Simulation summary

Ca2Ge4NbPt3 [P-4m2] | r2SCAN | nearest neighbours (Pt–Ge): 2.51 Å | nearest neighbours (Nb–Ge): 2.62 Å | nearest neighbours (Ca–Ge): 3.20 Å
In5Mg3 [I4/mmm] | r2SCAN | nearest neighbours (In–In): 3.19 Å | nearest neighbours (Mg–In): 3.19 Å
BaAg4Sb2 [P42/mnm] | r2SCAN | nearest neighbours (Ag–Sb): 2.86 Å | nearest neighbours (Ba–Sb): 3.44 Å
CuIn3La3 [C2/m] | r2SCAN | nearest neighbours (Cu–In): 2.73 Å | nearest neighbours (In–In): 2.92 Å | nearest neighbours (La–Cu): 3.30 Å | nearest neighbours (La–In): 3.30 Å
C6Hf5Sc [C2/m] | r2SCAN | nearest neighbours (Hf–C): 2.30 Å | nearest neighbours (Sc–C): 2.34 Å
Al2Ba2MgSb4 [C2/m] | r2SCAN+rVV10 | nearest neighbours (Al–Sb): 2.61 Å | nearest neighbours (Mg–Sb): 2.97 Å | nearest neighbours (Ba–Sb): 3.53 Å
Ca2Fe3MnO12Sr2 [Pm] | r2SCAN+U | nearest neighbours (Mn–O): 1.89 Å | nearest neighbours (Fe–O): 1.90 Å | nearest neighbours (Ca–O): 2.38 Å | nearest neighbours (Sr–O): 2.49 Å
AlV3W [P-1] | r2SCAN | nearest neighbours (V–V): 2.53 Å | nearest neighbours (V–W): 2.55 Å | nearest neighbours (V–Al): 2.61 Å
Cs2Te2O5 [Pbca] | r2SCAN | nearest neighbours (Te–O): 1.83 Å | nearest neighbours (Cs–O): 3.07 Å
Sr3Cu2As4 [C2/m] | r2SCAN | nearest neighbours (Cu–As): 2.36 Å | nearest neighbours (Sr–As): 3.14 Å
HgMg2S4Zn [I-42m] | r2SCAN | nearest neighbours (Zn–S): 2.34 Å | nearest neighbours (Mg–S): 2.45 Å | nearest neighbours (Hg–S): 2.57 Å
Cl5Cs3I2Sr2 [I4/mmm] | r2SCAN+rVV10 | nearest neighbours (Sr–Cl): 2.81 Å | nearest neighbours (Sr–I): 3.23 Å | nearest neighbours (Cs–Cl): 3.78 Å
Na2LiTiF6 [P21/c] | r2SCAN+U | nearest neighbours (Ti–F): 1.94 Å | nearest neighbours (Li–F): 2.00 Å | nearest neighbours (Na–F): 2.27 Å
CsO12P4Tb [P2_1] | r2SCAN | nearest neighbours (P–O): 1.47 Å | nearest neighbours (Tb–O): 2.30 Å | nearest neighbours (Cs–O): 2.99 Å
Mo3NbV8 [P3m1] | r2SCAN | nearest neighbours (V–V): 2.45 Å | nearest neighbours (V–Mo): 2.85 Å | nearest neighbours (Nb–V): 2.90 Å
Bi2LaY2 [P4/mbm] | r2SCAN+rVV10 | nearest neighbours (Y–Bi): 3.22 Å | nearest neighbours (La–Bi): 3.30 Å
Y2ZnAl3 [P63/mmc] | r2SCAN | nearest neighbours (Al–Al): 2.72 Å | nearest neighbours (Zn–Al): 2.76 Å | nearest neighbours (Y–Al): 3.21 Å
C16H20N2O2 [P2_1] | r2SCAN+rVV10 | nearest neighbours (C–H): 1.08 Å | nearest neighbours (C–O): 1.23 Å | nearest neighbours (C–N): 1.34 Å | nearest neighbours (C–C): 1.39 Å
RaPd2S4 [P21/m] | r2SCAN | nearest neighbours (S–S): 2.09 Å | nearest neighbours (Pd–S): 2.33 Å | nearest neighbours (Ra–S): 3.28 Å
F2Mn [Fm-3m] | r2SCAN+U | nearest neighbours (Mn–F): 2.24 Å
HgK2Po [Fm-3m] | r2SCAN+rVV10 | nearest neighbours (K–Hg): 3.60 Å | nearest neighbours (K–Po): 3.60 Å
F6KScZn [Imma] | r2SCAN | nearest neighbours (Zn–F): 1.94 Å | nearest neighbours (Sc–F): 2.00 Å | nearest neighbours (K–F): 2.60 Å
CeGeI6 [C2/m] | r2SCAN+rVV10 | nearest neighbours (Ge–I): 2.97 Å | nearest neighbours (Ce–I): 3.00 Å
Ga3Mg2Rh2 [C2/m] | r2SCAN | nearest neighbours (Rh–Ga): 2.45 Å | nearest neighbours (Mg–Rh): 2.71 Å
F5RbTc [C2/c] | r2SCAN | nearest neighbours (Tc–F): 1.91 Å | nearest neighbours (Rb–F): 2.85 Å
CuNb2O6 [C2/m] | r2SCAN+U | nearest neighbours (Nb–O): 1.78 Å | nearest neighbours (Cu–O): 1.89 Å
CeCsNaS3 [P2_1/m] | r2SCAN+rVV10 | nearest neighbours (Na–S): 2.65 Å | nearest neighbours (Ce–S): 2.66 Å | nearest neighbours (Cs–S): 3.53 Å
F6NaPuV [P-31c] | r2SCAN+U | nearest neighbours (V–F): 2.08 Å | nearest neighbours (Na–F): 2.25 Å | nearest neighbours (Pu–F): 2.31 Å
NH4SmHP3O10 [P-1] | r2SCAN+rVV10 | nearest neighbours (H–O): 1.01 Å | nearest neighbours (N–H): 1.02 Å | nearest neighbours (P–O): 1.49 Å | nearest neighbours (Sm–O): 2.35 Å
Cs2(O2)F6 [P1] | r2SCAN | nearest neighbours (O–O): 1.16 Å | nearest neighbours (F–F): 1.65 Å | nearest neighbours (O–F): 1.70 Å | nearest neighbours (Cs–F): 2.95 Å
AgCl6RbZn2 [C2/c] | r2SCAN+rVV10 | nearest neighbours (Zn–Cl): 2.21 Å | nearest neighbours (Ag–Cl): 2.46 Å | nearest neighbours (Rb–Cl): 3.24 Å
AuBi2 [Fm-3m] | r2SCAN+rVV10 | nearest neighbours (Au–Bi): 3.03 Å